TiZrAl4 (space group No. 216) was studied in PET-OMAD-S (machine-learned potential), where its longitudinal speed of sound in a polycrystal equals 7.245 km/s, its transverse speed of sound in a polycrystal equals 4.496 km/s and its elastic Debye temperature equals 579.2 K.
Within r2SCAN+rVV10, Cs2SnNb6Cl18 (space group No. 148) is found to have a volume of 25 Å³ per atom.
Within r2SCAN, Ag5Zn6Al (space group Immm) is found to have a field gradient Vzz (Al) of -0.29 ×10²¹ V/m², a field gradient's asymmetry (Al) of 0.38, a quadrupole coupling size (Al) of 1.03 MHz and a highest NQR line (Al) of 0.301 MHz.
Within HSE06 + SOC, electrons in LiCaGaN2 (space group P21/c) is found to have a Seebeck coefficient at 300 K (doping 1e+18 per cm³) of -334 μV/K, a Seebeck coefficient at 300 K (doping 1e+19 per cm³) of -152 μV/K, a Seebeck coefficient at 300 K (doping 1e+20 per cm³) of -50 μV/K and a Seebeck coefficient at 300 K (doping 1e+21 per cm³) of -47 μV/K.
NiAl (space group No. 38) was studied in PBEsol, where its density of states within about 0.2 eV of the Fermi level equals 0.621 states/eV per atom.
Within r2SCAN, Ca2Pt3Ga4Sn (space group No. 115) is found to have an interband ε2 (0.5 eV) of 76, an interband ε2 (0.75 eV) of 42, an interband ε2 (1 eV) of 32, an interband ε2 (1.25 eV) of 26, an interband ε2 (1.5 eV) of 17 and an interband ε2 (2 eV) of 16.
La6GeSe3S2 (space group No. 12) was studied in r2SCAN+rVV10, where its states at the Fermi level per eV per atom of its element (La 5d) equals 0.59, its states at the Fermi level per eV per atom of its element (La 4f) equals 0.12, its states at the Fermi level per eV per atom of its element (Ge 4s) equals 0.002, its states at the Fermi level per eV per atom of its element (Ge 4p) equals 0.13, its states at the Fermi level per eV per atom of its element (Se 4p) equals 0.059 and its states at the Fermi level per eV per atom of its element (S 3p) equals 0.042.
NbIr(110) [P4/mmm] on CaGa2As2(10-14) [R-3m] was studied in r2SCAN+rVV10 (remark: this method failed a lab check: work of separation), where its work of separation equals 2.45 J/m².